First-principles data

formula & symmetry & case & theory & remark & result \\
\hline
Al12RhRu & Amm2 & - & r²SCAN & - & electronic density of states near the Fermi level (within about 0.4 eV) 0.290 states/eV per atom \\
SnTi2 & P63/mmc & Zn replacing Sn, 1 out of 12 & SG4 & - & electronic density of states near the Fermi level (within about 0.4 eV) 0.996 states/eV per atom \\
AgFeSnSe4 & Imma & +1% biaxial strain in the (001) plane & GGA-PBEsol & - & electronic density of states near the Fermi level (within about 0.4 eV) 0.633 states/eV per atom; spin polarisation of the electronic states near the Fermi level -48.07 %; maximum site-projected spin moment 0.900 μB; E_strain 0.957 meV per atom; average in-plane stress (tensile positive) 0.753 GPa \\
Ga3In5Ba2 & C222 & Al replacing In (site 2 of 4), 1 out of 15 & GGA-PBEsol & - & electronic density of states near the Fermi level (within about 0.4 eV) 0.299 states/eV per atom \\
HfNbO4 & P-421m & neutral Nb vacancy, 24-atom cell & GGA-PBEsol & doubtful: a missing or small moment may come from starting with too little spin, or none & electronic density of states near the Fermi level (within about 0.4 eV) 0.385 states/eV per atom \\
CuPdV2 & P4/mmm & - & LDA (VWN) & - & electronic density of states near the Fermi level (within about 0.4 eV) 1.042 states/eV per atom \\
Al4NiSc3 & Im-3m & - & r²SCAN & - & electronic density of states near the Fermi level (within about 0.4 eV) 0.626 states/eV per atom \\
TiIr3O8 & R-3 & N substituting for O (next to 3 Ir), 1 in 16 & GGA-PBEsol & - & electronic density of states near the Fermi level (within about 0.4 eV) 0.404 states/eV per atom \\
Mg9Ca2Sr & R-3m & neutral Sr on the Mg site (site 2 of 3), 48-atom supercell & WC & - & electronic density of states near the Fermi level (within about 0.4 eV) 0.624 states/eV per atom \\
Sn2CuSb3 & Cm & (001) in-plane biaxial strain of +0.5% & r²SCAN & - & electronic density of states near the Fermi level (within about 0.4 eV) 0.197 states/eV per atom; E_strain 0.441 meV per atom; average in-plane stress (tensile positive) 0.495 GPa \\
Sr2Pd3CuZn4 & P-4m2 & - & HSE & - & electronic density of states near the Fermi level (within about 0.4 eV) 0.308 states/eV per atom \\
SnMoSe3Te & P3m1 & I substituting for Te, 1 in 4 & r2SCAN+rVV10 & - & electronic density of states near the Fermi level (within about 0.4 eV) 0.334 states/eV per atom \\
β-titanium & - & - & N12-SX & - & electronic density of states near the Fermi level (within about 0.4 eV) 1.676 states/eV per atom \\
Sc3Se & Pnma & neutral native Sc interstitial, 32-atom supercell & GGA-PBEsol & - & electronic density of states near the Fermi level (within about 0.4 eV) 1.034 states/eV per atom \\
USiS & P4/nmm & neutral Si vacancy, 24-atom supercell & HSE & - & electronic density of states near the Fermi level (within about 0.4 eV) 0.341 states/eV per atom; spin polarisation of the electronic states near the Fermi level 20.78 %; cell spin magnetic moment 16.95 μB; maximum site-projected spin moment 1.867 μB \\
C4GeSi7 & P3m1 & - & GGA-PBEsol & - & electronic density of states near the Fermi level (within about 0.4 eV) 0.264 states/eV per atom \\
Al2CuCr & P4/mmm & neutral Cr vacancy, 32-atom supercell & r²SCAN & - & electronic density of states near the Fermi level (within about 0.4 eV) 0.412 states/eV per atom; spin polarisation of the electronic states near the Fermi level 6.14 %; cell spin magnetic moment 16.41 μB; maximum site-projected spin moment 2.969 μB \\
NiCu & P-6m2 & m/n superlattice, m = 1, n = 1 & vdW-DF & - & electronic density of states near the Fermi level (within about 0.4 eV) 1.129 states/eV per atom \\
antiperovskite Co3MgC & - & In replacing Mg, 12.5% In-doped & r2SCAN+rVV10 & - & electronic density of states near the Fermi level (within about 0.4 eV) 0.767 states/eV per atom; spin polarisation of the electronic states near the Fermi level -18.52 %; cell spin magnetic moment 20.92 μB; maximum site-projected spin moment 1.004 μB \\
1T-palladium ditelluride & - & I replacing Te, 5.56% I-doped & MVS & - & electronic density of states near the Fermi level (within about 0.4 eV) 0.458 states/eV per atom \\
tetragonal diplatinum silicide & - & - & r²SCAN & - & electronic density of states near the Fermi level (within about 0.4 eV) 0.256 states/eV per atom; C11 315.2 GPa; C12 217.6 GPa; C44 62.73 GPa; isotropic Poisson ratio (VRH) 0.361; longitudinal acoustic velocity (polycrystalline average) 4.635 km/s \\
VPtSe2Te2 & Cm & spins parallel & HISS & - & electronic density of states near the Fermi level (within about 0.4 eV) 0.173 states/eV per atom; spin polarisation of the electronic states near the Fermi level 16.47 %; maximum site-projected spin moment 1.448 μB \\
Co4CaP2 & P42/mnm & Zr replacing Ca, 1 out of 4 & LDA & - & electronic density of states near the Fermi level (within about 0.4 eV) 1.035 states/eV per atom \\
SnInPt2Ba2Ge4 & P4mm & m/n superlattice, m = 1, n = 1 & rMGGAC & - & electronic density of states near the Fermi level (within about 0.4 eV) 0.333 states/eV per atom \\